First-principles data

With HISS+SOC, we obtain for NiTe (Cmcm) a D(E) averaged from about 0.2 eV below to about 0.2 eV above EF of 0.357 states/eV per atom and an average band velocity magnitude at EF of 5.801 10⁵ m/s. Calculations on a substitutionally disordered alloy of Gd₂Si₀.₈₇₅Ge₀.₁₂₅O₅ (P2₁/c) with r2SCAN meta-GGA yield a V/N of 13 Å^3/atom. Calculations on AgZn₂GaSe₄ (I4̄2m) with r2SCAN + spin-orbit coupling yield a Seebeck coefficient at zero doping and 900 K with 1/τ(E) ∝ DOS(E) of -648 μV/K. With r2SCAN meta-GGA, we obtain for Pd₉CuSn₂ (P4/mmm) a volume-normalized absorption cross section of a small nanosphere in water (400–700 nm) of 16 μm²/μm³ and a volume-normalized absorption cross section of a small nanosphere in water (700–1350 nm) of 3.8 μm²/μm³. Calculations on a V(Ag) center in KAg₅S₃ (P6̄2c) (6g site at (0.47, 0, 0), under growth conditions most favorable to the defect) with r2SCAN with HSE06 band edges yield a ΔEf(q = +1) with the Fermi energy at the VBM of 1.10 eV, a ΔEf(q = 0) with the Fermi energy at the VBM of 1.22 eV and a ΔEf(q = -1) with the Fermi energy at the VBM of 1.36 eV. Calculations on NaSrGaF₆ (P312) with r2SCAN meta-GGA yield a lowest zone-center optical phonon frequency (negative if imaginary) of 48.54 cm-1. Calculations on Ga₄BAs₄Sb (R3m) with v2-sregTM yield a D(E) averaged from about 0.2 eV below to about 0.2 eV above EF of 0.046 states/eV per atom. Calculations on Cs₂SiO₂(OH)₂ (P1̄) with r2SCAN meta-GGA yield an effective electron mass at 18° to the b* axis of 0.40 m₀, an effective mass of electrons at an angle of 10° to the crystallographic a axis of 0.45 m₀ and an electron effective mass along a direction 21° from [011] of 0.51 m₀. With r2SCAN meta-GGA, we obtain for Ti₂MoSn (Cmcm) a rigidity modulus of 76.0 GPa, a Young modulus of 195 GPa, a Poisson's ratio of 0.29, a theoretical density of 7.52 g/cc, a modulus of hydrostatic compression of 151 GPa and a universal elastic anisotropy (AU) of 0.32. With PBE0, we obtain for interstitial F next to interstitial F in monoclinic ZrO2 (P21/c) (remark: the host may rearrange around F_i–F_i(0); the host may rearrange around F_i(0); F_i can rearrange into a lower defect) a pair binding energy (positive if bound) for Fᵢ⁰ + Fᵢ⁰ -> (Fᵢ–Fᵢ)⁰ of 1.72 eV. Calculations on a Bi(In) center in ZnInGaO₄ (R3m) with HSE06 hybrid DFT (remark: further charges may be stable) yield an emission bandwidth at 300 K for hole capture by a center of charge 0 of 0.55 eV. Calculations on Zr₃Pd₄Bi₄ (I4̄2m) with r2SCAN meta-GGA yield a Zr 4d electron count per atom (filled states) of 2.9, a normalized first moment of the occupied Zr 4d projected density of states about the VBM of -2.26 eV, a Pd 4d electron count per atom (filled states) of 9.2, a normalized first moment of the occupied Pd 4d projected density of states about the VBM of -3.70 eV, a Bi 6s electron count per atom (filled states) of 1.7 and a normalized first moment of the occupied Bi 6s projected density of states about the VBM of -11.23 eV. Calculations on the interface of gallium arsenide with GaAsP (P fraction 0.375) grown on GaAs₀.₆₂₅P₀.₃₇₅(001) with HSE06 + spin-orbit coupling yield a conduction band offset (second layer relative to the first layer) of 0.202 eV, a valence band offset (first layer relative to the second layer) of 0.229 eV, a computed Eg(first layer) of 1.39 eV and a computed Eg(second layer) of 1.82 eV. Calculations on CsRbAg₆TeS₃ (Cm) with DFT (PBEsol) yield a vL (polycrystal) of 2.106 km/s, a vt (polycrystal) of 1.167 km/s and a Debye temperature from elastic wave velocities of 123.7 K. With r2SCAN+rVV10, we obtain for Sc(ClO₄)₂(OH)·H₂O (P2₁/c) an energy above the ground-state hull of 70 meV per atom, an atomization energy per atom of 3.56 eV per atom and a theoretical density of 2.53 g/cc. With r2SCAN meta-GGA, we obtain for an ErGa₂/aluminum nitride (0001̄) Schottky contact an interface energy E_int of 1.63 J m⁻². Calculations on ZrSnO₄ (P2/c) (temperature: 300) with Boltzmann equation in r2SCAN yield an isotropic average of the lattice thermal conductivity tensor at 300 K (Boltzmann transport, r2SCAN meta-GGA) of 12.48 W/(m·K), a minimum over directions of the lattice thermal conductivity κl at 300 K from r2SCAN Boltzmann transport of 10.37 W/(m·K), a highest-to-lowest directional ratio of lattice thermal conductivity κl at 300 K obtained by solving the BTE with r2SCAN force constants of 1.36, a mean fractional phonon linewidth ⟨Γ/ω⟩ at T = 300 K from r²SCAN of 1.3 % and an off-diagonal share of κ_lat at 300 K with the r2SCAN meta-GGA of 3.06 %. Calculations on CdTi(SO₄)₃ (R3c) with r2SCAN meta-GGA yield an ab-plane hole mass of 23 m₀ and a hole effective mass along [001] of 6.6 m₀. With r2SCAN meta-GGA, we obtain for Y₂Rh₂Ga (Immm) (remark: metallic, and in good metals electrons carry most of the heat) a K/G of 3.34, a longitudinal sound velocity of 4.60 km/s, a shear sound velocity of 2.13 km/s, an average elastic wave velocity vm of 2.40 km/s, a Debye temperature θD of 263 K and a theoretical minimum κL of 0.67 W/(m·K). Calculations on In4(P2S6)3 (P21/c) (on the r2SCAN+rVV10 structure) with HSE06 hybrid DFT yield a computed energy gap of 2.6 eV. With r2SCAN meta-GGA, we obtain for SrAg₃Au (Cmcm) an EFG tensor eigenvalue Vzz for Sr of 3.38 ×10²¹ V/m², a η of the EFG at Sr of 0.00, a magnitude of the Sr quadrupole coupling constant of 24.9 MHz and a highest NQR transition frequency for Sr of 4.15 MHz. Calculations on SrLa₅Al₃ (P6₃/mcm) with r2SCAN meta-GGA yield a spectral position of the reflectivity minimum of 540 nm and a minimum reflectance of the dip of 58 %. With r2SCAN meta-GGA, we obtain for Y6SnAs3S2 (C2/m) a V/N of 25 Å^3/atom. With r2SCAN+rVV10, we obtain for a film of GST124(0001) on molybdenum diselenide (0001) a work of separation (WoS) of 0.272 J m⁻², a minimum distance across the interface d_min of 3.67 Å and an interface dipole barrier of -0.0366 eV. With r2SCAN+U, we obtain for CaMnP₂O₇ (P1̄) a single-crystal elastic constant C11 of 158 GPa, a single-crystal elastic constant C12 of 56.5 GPa, a single-crystal elastic constant C13 of 47.3 GPa, a single-crystal elastic constant C22 of 77.3 GPa, a single-crystal elastic constant C23 of 45.0 GPa and a single-crystal elastic constant C33 of 175 GPa. With PET-OMat-S (machine-learned potential), we obtain for ordered PbSe₀.₈Te₀.₂ (I4/m) a V/N of 31 Å^3/atom. Calculations on Pd₃In₂Se₂ (R3̄m) with r2SCAN meta-GGA yield an interband part of Im ε(ω) at a photon energy of 3 eV of 9.4 and an interband part of Im ε(ω) at a photon energy of 5 eV of 6.1. Calculations on N on O's site in alpha-Al2O3 (R-3c) with r2SCAN meta-GGA yield a (3+/2+) triple donor level above the valence band of -0.07 eV, a (2+/+) double donor level above the valence band of 0.10 eV, a (+/0) donor level above the valence band of 0.53 eV and a (0/-) acceptor level above the valence band of 2.23 eV. With DFT-LDA, we obtain for GaAs (I4mm) a ρλ figure of merit for basal-plane transport of 8.164 10⁻¹⁶ Ω m² and a bulk resistivity × MFP, c direction of 22.42 10⁻¹⁶ Ω m². With r2SCAN meta-GGA, we obtain for In4Sn4Bi (I4/mmm) an interband part of Im ε(ω) at a photon energy of 3 eV of 7.7 and an interband part of Im ε(ω) at a photon energy of 5 eV of 1.5. Calculations on Ca₃Fe₂Mo₂O₁₂ (P1) with r2SCAN+U yield a maximum integrated spin magnetization within an atomic sphere of 3.94 μ_B. With r2SCAN meta-GGA, we obtain for Mg₂Pt₉Ga (P4/mmm) a real relative permittivity (n² − k²) at 633 nm of 1.9 and an ε″(633 nm) of 26.